{"formula": "Ag₄(PO₄)I", "sg": "P2₁/m", "xc": "r²SCAN", "mean effective mass m* of the heavier charge carrier [mₑ]": 1.50}
{"formula": "SbAsO₄", "sg": "P2₁/m", "xc": "r²SCAN", "mean effective mass m* of the heavier charge carrier [mₑ]": 0.99, "⟨m*⟩(heavier carrier)/⟨m*⟩(lighter carrier)": 1.06}
{"formula": "RbNbB2O6", "sg": "Pmn21", "xc": "r²SCAN", "mean effective mass m* of the heavier charge carrier [mₑ]": 2.34, "⟨m*⟩(heavier carrier)/⟨m*⟩(lighter carrier)": 1.90}
{"formula": "CaGeS2", "sg": "P21/m", "xc": "r²SCAN", "mean effective mass m* of the heavier charge carrier [mₑ]": 0.34}
{"formula": "SrCaPb₂S₄", "sg": "P4mm", "xc": "r²SCAN", "mean effective mass m* of the heavier charge carrier [mₑ]": 0.32}
{"formula": "Li₃As (trilithium arsenide)", "sg": "P6₃/mmc", "xc": "r²SCAN", "mean effective mass m* of the heavier charge carrier [mₑ]": 0.94}
{"formula": "SrZn₂P₂", "sg": "P3̄m1", "xc": "r²SCAN", "mean effective mass m* of the heavier charge carrier [mₑ]": 0.37}
{"formula": "NaCdP", "sg": "Pnma", "xc": "r²SCAN", "mean effective mass m* of the heavier charge carrier [mₑ]": 0.62}
{"formula": "HfSnS3", "sg": "Cmc21", "xc": "r2SCAN+rVV10", "mean effective mass m* of the heavier charge carrier [mₑ]": 0.83}
{"formula": "NaSr₂SbO", "sg": "Pmma", "xc": "r²SCAN", "mean effective mass m* of the heavier charge carrier [mₑ]": 0.45}